Simulation summary

We ran WC on the TlI₃(001) surface (Pnma, No. 62) (19.1 Å thick film) and found that its E_vac − E_CBM is 4.2 eV.
We ran r²SCAN+rVV10 on the GaInCuAgTe₄(110) surface (I4̄, No. 82) (Te-terminated, with AgGa beneath, from the bulk band edges) and found that its E_vac − E_CBM is 4.4 eV.
When the Sn₂P₂Se₆(001) surface (P2₁/c, No. 14) (Se-terminated, with Sn beneath, from the bulk band edges) is calculated with HSE06 hybrid DFT, the E_vac − E_CBM is 4.0 eV.
We ran HSE06 hybrid DFT on the Al₂GeTe(110) surface (I4̄2d, No. 122) (10.5 Å thick film) and found that its E_vac − E_CBM is 4.2 eV.
We ran HSE06 hybrid DFT on the Al₂BaSb₂O₇(0001) surface (R32, No. 155) (terminated by half a layer of Ba, with 3 O beneath, from the bulk band edges) and found that its E_vac − E_CBM is 1.0 eV.
We ran r2SCAN meta-GGA on the SnInCo₃S₂(011̄2) surface (R3̄m, No. 166) (CoInSn-terminated, with S beneath, from the bulk band edges) and found that its E_vac − E_CBM is 4.1 eV.
When the MoNiSr₂O₆(001) surface (I4/m, No. 87) (Sr₂O₂-terminated, with NiMoO₄ beneath, from the bulk band edges) is calculated with HSE06 hybrid DFT, the E_vac − E_CBM is 1.6 eV.
We ran r2SCAN meta-GGA on the CaKBrI₂(010) surface (P2₁/m, No. 11) (9.2 Å thick film) and found that its E_vac − E_CBM is 1.9 eV.
We ran HSE06 hybrid DFT on the Al₃GaN₄(110) surface (P4̄3m, No. 215) (GaAlN₂-terminated, with Al₂N₂ beneath, from the bulk band edges) and found that its E_vac − E_CBM is 2.2 eV.
When the PtRb₂I₆(111) surface (Fm3̄m, No. 225) (RbI₃-terminated, with Pt beneath, from the bulk band edges) is calculated with r²SCAN+rVV10, the E_vac − E_CBM is 5.2 eV.
We ran r2SCAN meta-GGA on the (01-11) surface of MgZn2N2 (P-3m1) (ending in N over MgZn2, from the bulk band edges) and found that its E_vac − E_CBM is 2.5 eV.
We ran r2SCAN meta-GGA on a sheet of Sn4Se3Te (+2.25% biaxial strain in its plane) and found that its E_vac − E_CBM is 3.3 eV.
When the MgBa₂AsSb(100) surface (Cmc2₁, No. 36) (7.1 Å thick film) is calculated with r2SCAN meta-GGA, the E_vac − E_CBM is 2.9 eV.
When the PdF₄(100) surface (Fdd2, No. 43) (11.5 Å thick film) is calculated with r²SCAN-L, the E_vac − E_CBM is 8.6 eV.
When the ReTm₆O₁₂(145̄0) surface (R3̄, No. 148) (terminated by Tm₂O₂ (out of Tm₆ReO₈), with 2 O, Tm₄ReO₆ (out of Tm₆ReO₈) and 2 O beneath, from the bulk band edges) is calculated with r2SCAN meta-GGA (remark: 4f levels left out), the E_vac − E_CBM is 1.8 eV.
When the (010) surface of Ba2MnO3 (C2/c) (ending in 2 Ba over 2 O, from the bulk band edges) is calculated with r²SCAN+U, the E_vac − E_CBM is -0.6 eV.
We ran HSE06 hybrid DFT on the In₄HgP₄S(112̄0) surface (R3m, No. 160) (In4HgP4S-terminated, with In4HgP4S beneath, from the bulk band edges) and found that its E_vac − E_CBM is 4.5 eV.
When the α-Hg₃S₂Cl₂(100) surface (I2₁3, No. 199) (Hg-terminated, with 2 S beneath, from the bulk band edges) is calculated with r²SCAN+rVV10, the E_vac − E_CBM is 4.0 eV.
We ran HSE06 hybrid DFT on the (111) surface of Y2ScCrS6 (P21/c) (ending in S over 3 S, from the bulk band edges) and found that its E_vac − E_CBM is 4.5 eV.
When the (010) surface of Ag3Cu3P2S8 (P1) (ending in S over Cu2S, from the bulk band edges) is calculated with r2SCAN meta-GGA, the E_vac − E_CBM is 4.0 eV.
We ran r²SCAN+SOC on the Al₂Ga₃P₄Sb(112̄0) surface (R3m, No. 160) (3.9 Å thick film) and found that its E_vac − E_CBM is 3.6 eV.
We ran r2SCAN meta-GGA on the (10-11) surface of CaZn2P2 (P-3m1) (6.1 Å film) and found that its E_vac − E_CBM is 3.8 eV.
We ran HSE06 hybrid DFT on the CdHgSe₂(010) surface (Cm, No. 8) (CdHgSe2-terminated, with CdHgSe2 beneath, from the bulk band edges) and found that its E_vac − E_CBM is 5.3 eV.
We ran r2SCAN meta-GGA on the half-Heusler PtYSb(110) surface (PtYSb-terminated, with PtYSb beneath, from the bulk band edges) and found that its E_vac − E_CBM is 3.3 eV.